First-principles data

| crystal | space group | theory | result |
|---|---|---|---|
| NaLi₂BO₃ | Pmmn, no. 59 | r2SCAN | volume of the conventional unit cell 140.0 Å³; number of formula units Z 2; volume per atom 10.00 Å³ |
| Sr4PtCu3 | Pmm2 | r2SCAN | conventional cell volume 221.6 Å³; number of atoms in the cell 8; volume per atom 27.70 Å³ |
| Cs3As | Fm-3m | r2SCAN | unit cell volume (Z = 4) 693.1 Å³ |
| RuNiAl2 | P21 | SevenNet-l3i5 (machine-learned potential) | cell volume V 106.3 Å³; number of formula units Z 2; volume per atom 13.29 Å³ |
| V₆AgSe₈ | R3̄, no. 148 | HSE06 | volume of the unit cell (hexagonal axes, 45 atoms) 855.4 Å³ |
| TaTiSi₂C₄ | P3m1, no. 156 | MACE-MPA-0 (machine-learned potential) | volume of the conventional unit cell 97.11 Å³; number of atoms in the cell 8 |
| BaHfSb₂ | R3̄m, no. 166 | PBEsol | volume of the unit cell (hexagonal axes) 370.2 Å³; number of formula units Z 3 |
| lanthanum yttriate | R3̄c, no. 167 | LDA | unit-cell volume (hexagonal axes, 30 atoms) 441.9 Å³ |